Compound	Symmetry	Theory	Result
HfCuGeSi	P4/nmm	DFT (PBEsol)	unit cell volume 123.4 Å³; number of atoms in the cell 8
CaMgC3	Pmn21	r2SCAN+D3(BJ)-ATM	cell volume 144.1 Å³; number of atoms in the cell 10
wurtzite zinc monoxide	P6₃mc	DFT (PBE)	unit-cell volume (Z = 2) 49.64 Å³
MnCoPt2Ni2	P2/m	r2SCAN meta-GGA	unit cell volume 77.55 Å³; number of atoms in the cell 6
dilithium oxide	P4₂/mnm	rigid-ion Morse (force field)	cell volume 59.81 Å³; number of formula units Z 2; volume per atom 9.968 Å³
W₆V₅Ti	Immm	r2SCAN meta-GGA	unit cell volume 351.4 Å³; number of atoms in the cell 24; volume per atom 14.64 Å³
Li2BeGeSe4	I-4	TM	conventional cell volume 338.0 Å³; number of atoms in the cell 16
1T-NbTe2	P-3m1	PET-OMAD-S (machine-learned potential)	unit cell volume (3 atoms) 76.94 Å³
SnGaInO₅	P2/m	DFT (PBE)	cell volume V (Z = 4) 428.0 Å³
Mg2GeO4	Fd-3m	r2SCAN meta-GGA	unit cell volume 559.9 Å³; number of formula units Z 8
Sr2Sc4S5O3	Amm2	MACE-MPA-0 (machine-learned potential)	conventional cell volume (Z = 2) 522.1 Å³
AlGaIn₂N₄	P3m1	PET-OMAD-S (machine-learned potential)	unit cell volume 105.4 Å³; number of formula units Z 1
CoW	P4/mmm	r2SCAN meta-GGA	unit cell volume (Z = 1) 25.70 Å³
TiBe12	I4/mmm	rev-vdW-DF2	volume of the unit cell 220.7 Å³; number of formula units Z 2
Lu₂PbTe₄	C2/m	r2SCAN+rVV10	unit cell volume (14 atoms) 477.0 Å³
Rh2CoCu2Al5	Amm2	MACE-MPA-0 (machine-learned potential)	unit-cell volume 260.4 Å³; number of formula units Z 2